Calculated properties

r2SCAN+rVV10 run on Ag1 Cu1 In2 Se4(101) surface (I4̄2m, No. 121), half a layer of Cu termination above Se finished: out-of-plane displacement of outer copper atoms (positive away from the slab centre) = -1.10 angstrom
r2SCAN run on C3 Cr2 Yb2(001) surface (C2/m, No. 12), Yb termination above C finished: out-of-plane displacement of outer ytterbium atoms (positive away from the slab centre) = -0.02 angstrom
r2SCAN run on B19 NbPt(101) surface, Nb termination above Pt finished: out-of-plane displacement of outer niobium atoms (positive away from the slab centre) = -0.26 angstrom
r2SCAN run on CdZn3S4 (P-43m), (100) surface, ending in half a plane of Zn over 2 S finished: out-of-plane displacement of outer zinc atoms (positive away from the slab centre) = -1.07 angstrom
r2SCAN run on potassium indium pyrophosphate(001) surface (P2₁/c, No. 14), half a layer of O termination above O finished: out-of-plane displacement of outer oxygen atoms (positive away from the slab centre) = 0.04 angstrom
r2SCAN run on Mn2 Se4 Zn1(111) surface (Fd3̄m, No. 227), half a layer of Mn termination above Zn finished: out-of-plane displacement of outer manganese atoms (positive away from the slab centre) = -0.34 angstrom
r2SCAN run on O5 P1 Sb1(111̄) surface (C2/c, No. 15), half a layer of Sb termination above O finished: out-of-plane displacement of outer antimony atoms (positive away from the slab centre) = -0.03 angstrom
r2SCAN run on La1 Ni1 Zn1(101̄0) surface (P6̄2m, No. 189), La termination above Ni finished: out-of-plane displacement of outer lanthanum atoms (positive away from the slab centre) = -0.19 angstrom